Computed values

| formula | symmetry | system | theory | remark | result |
|---|---|---|---|---|---|
| Ba2Sr3O(O2)4 | C2/m | - | r²SCAN | - | formation energy -2.19 eV per atom |
| Ti5Sb3P | P63/mcm | - | r²SCAN | - | field gradient Vzz (Sb) 13.5 ×10²¹ V/m²; field gradient's asymmetry (Sb) 0.75; quadrupole coupling size (Sb) 177 MHz; highest NQR line (Sb) 48.8 MHz; field gradient Vzz (P) 4.89 ×10²¹ V/m²; field gradient's asymmetry (P) 0.00 |
| Cs3IO5 | Cmcm | O monovacancy (V_O), 8g (0.19, 0.75, 0.25) | r2SCAN with HSE06 band edges | further charges may be stable | unpaired electrons (charge +2) 0.00; unpaired electrons (charge +1) 1; unpaired electrons (charge 0) 0.00 |
| Rb5ScO4 | Pmmn | - | r2SCAN shifted to the HSE06 gap | - | onset of direct absorption at 1 per μm 4.10 eV; calculated onset above band gap 0.98 eV; onset of direct absorption at 10 per μm 4.72 eV; direct absorption at 589 nm 0.00 per μm; efficiency of an ideal solar cell 0.5 μm thick by direct absorption 0.2 % |